r²SCAN predicts that Y$_2$Ru$_3$Sn$_5$ in Ibam has a formation energy from the elements of -0.44 eV atom⁻¹.
r2SCAN shifted to the HSE06 gap predicts that LiVO2F2 in P21/c has a long-wavelength refractive index of 2.04, an electronic contribution to the dielectric constant of 4.17, a refractive index at 589 nm of 2.13, a zero-frequency electronic birefringence Δn(0) of 0.216, a birefringence Δn at 589 nm of 0.253 and an Abbe number V$_d$ of 16.
r²SCAN predicts that Y5Pb2O12 in C2/m has a formation energy from the elements of -2.82 eV atom⁻¹.
r2SCAN with HSE06 band edges gives crystalline RuW/amorphous Al$_2$O$_3$, with 2 O/nm² at the interface (remark: a learned potential made the glass; doubtful) a hole barrier height of 3.858 eV.
r²SCAN predicts that W$_3$Zn$_2$CdMg$_6$ in Fmmm has a lowest zone-center optical phonon frequency (negative if imaginary) of 26.91 cm-1.
r²SCAN predicts that Y3Pd2Ge4 in C2/m has an average volume of yttrium atoms by Bader partitioning of 15.9 Å3, an average volume of palladium atoms by Bader partitioning of 23.4 Å3 and an average volume of germanium atoms by Bader partitioning of 22.8 Å3.
r²SCAN predicts that the (001) facet of ordered AgGa$_{0.5}$Al$_{0.5}$Te$_2$ in I$\bar{4}$2m (remark: may be polar) has a γ$_{surf}$ of 0.80 J/m^2.
r²SCAN predicts that Sr$_8$IrGa$_2$ in C2/m has a ⟨q$_{Bader}$⟩(Sr) of 1.06 e, a ⟨q$_{Bader}$⟩(Ir) of -3.26 e and a ⟨q$_{Bader}$⟩(Ga) of -2.63 e.
HSE gives BaAlB$_4$O$_8$(OH)·H$_2$O in C2/c a calculated minimum direct band gap of 7.37 eV and a calculated E$_{gap}$ with SO coupling of 7.28 eV.
r2SCAN+rVV10 gives tin monoxide in Pmn2$_1$ (at T = 300 K) a phonon frequency at which cumulative κ$_{lat}$ reaches 50% of the total of 36 cm-1 and a phonon frequency at which cumulative κ$_{lat}$ reaches 90% of the total of 91 cm-1.
HSE06+BSE gives Cs$_4$AuI$_2$Cl in P2/m an E$_b$^exc of the direct-exciton ground state of 1.408 eV and a n at 589 nm including e–h interaction of 2.058.
r²SCAN gives La$_4$CoIn in C2/m a magnetic moment of 0.00 μB per atom.
r²SCAN gives a self-localized electron in Cu$_2$GaBS$_4$ in I$\bar{4}$ an energy level below the conduction band minimum of 0.56 eV and a distortion energy E$_{dist}$ of 0.56 eV.
r²SCAN predicts that Mg2AlSi2 in Immm has a formation energy from the elements of 0.03 eV atom⁻¹.
r2SCAN+U predicts that AgCoF5 in C2/c has a d$_{NN}$(Co–F) of 1.84 Å and a d$_{NN}$(Ag–F) of 2.09 Å.
HSE predicts that BaReO$_3$ in Pm$\bar{3}$m has a maximum local magnetic moment of 1.32 μ_B and a magnetization of 0.00 T.
r²SCAN gives Zr2Ti4Ga3N3 in C2/c a ρλ along the worst axis of 36.7 ×10⁻¹⁶ Ω m².
r²SCAN gives the (001) surface of K2Mn3S4 in P2/c (ending in half a plane of KMn over S) a μ$_{loc}$ (topmost Mn atoms) of 4.19 μ_B.
r2SCAN+rVV10 with HSE06 band edges predicts that P63mc InN(11-20) on P-4m2 InGaAs2(001) [zincblende (100)] has a valence band discontinuity ΔE$_v$ (positive if higher in InN) of -0.823 eV and a conduction band discontinuity ΔE$_c$ (positive if higher in InN) of -0.697 eV.
r²SCAN predicts that TlSc$_2$PuO$_8$ in Cmmm has an average volume of thallium atoms by Bader partitioning of 15.8 Å3, an average volume of scandium atoms by Bader partitioning of 8.7 Å3, an average volume of plutonium atoms by Bader partitioning of 12.8 Å3 and an average volume of oxygen atoms by Bader partitioning of 13.8 Å3.
r²SCAN predicts that Ga$_2$SiS in I$\bar{4}$2d (temperature: 600, carriers: electrons, doping: 19) has a ratio of POP to total scattering rate for electrons in the pristine crystal at T = 600 K of 82 %, a 1/τ$_{POP}$ (electrons, pure crystal, 600 K) of 47.5 per ps, a deformation potential constant E$_1$ for electrons of 2.9 eV, an ε$_∞$ used in AMSET of 10.2, a static relative permittivity supplied to AMSET of 13.9 and an effective phonon energy for polar optical scattering of 36 meV.
r²SCAN predicts that CaAu$_2$GaSn in P4/nmm has a 5d orbital population per Au atom (occupied states) of 9.6, a centroid of the occupied Au 5d PDOS (E$_F$ = 0) of -5.16 eV, a 4s orbital population per Ga atom (occupied states) of 1.4, a centroid of the occupied Ga 4s PDOS (E$_F$ = 0) of -6.79 eV, a 4p orbital population per Ga atom (occupied states) of 2.7 and a centroid of the occupied Ga 4p PDOS (E$_F$ = 0) of -3.18 eV.
r²SCAN gives BaSrBiSbO$_6$ in R3 a calculated E$_g$ of 2.55 eV.
r2SCAN+rVV10 predicts that Mg$_3$GeTe$_4$ in I$\bar{4}$2m has an electron DOS effective mass of 0.64 m₀, a N$_C$ (300 K) of 1.3e+19 cm^-3, an energy separation to the next conduction band of 0.33 eV, a m$_h$ of 0.85 m₀, a valence-band density-of-states effective mass of 2.7 m₀ and an effective density of states for holes at T = 300 K of 1.1e+20 cm^-3.
r²SCAN predicts that the neutral point defect Va$_\text{V}$ in VNiSi in Pnma (V-rich) has an unrelaxed defect formation energy of 2.59 eV and a variation of the total magnetic moment of 2 μ_B.
HSE gives the point defect Va$_\text{S}$ in Ba$_2$TiS$_4$ in Pnma (8d site (0.17, 0.51, 0.65)) (remark: further charges may be stable; From another starting structure this defect rearranged the whole cell, so a lower form exists, its energies are upper limits, and its levels may be wrong) a double donor level (2+/+) above E$_v$ of 0.60 eV, a double donor level (2+/+) below E$_c$ of 2.36 eV and a donor level (+/0) above E$_v$ of 2.69 eV.
r2SCAN+rVV10 gives the (100) facet of Hf$_5$O$_2$ in C2/c a γ$_{surf}$ of 2.36 J/m^2.
r²SCAN gives Fr$_2$Mg$_2$S$_3$ in C2/m a r2SCAN-calculated gap in the absence of spin-orbit effects of 2.72 eV.
r²SCAN predicts that CaNb2O6 in C2/m has a 1D u$_{rms}$(Ca) at 0 K of 0.051 Å, a 1D u$_{rms}$(Nb) at 0 K of 0.033 Å and a 1D u$_{rms}$(O) at 0 K of 0.059 Å.
r2SCAN+U gives CoFeAm$_2$O$_6$ in P2$_1$/c an average volume of cobalt atoms by Bader partitioning of 7.1 Å3, an average volume of iron atoms by Bader partitioning of 7.2 Å3, an average volume of americium atoms by Bader partitioning of 16.4 Å3 and an average volume of oxygen atoms by Bader partitioning of 10.9 Å3.
HSE predicts that DyHoCBr$_2$ in P3m1 (remark: 4f levels left out) has a calculated E$_g$ of 1.47 eV.
r²SCAN gives Ag$_{12}$ZnAl$_3$ in P4/mmm an average volume of silver atoms by Bader partitioning of 18.0 Å3, an average volume of zinc atoms by Bader partitioning of 13.9 Å3 and an average volume of aluminum atoms by Bader partitioning of 12.0 Å3.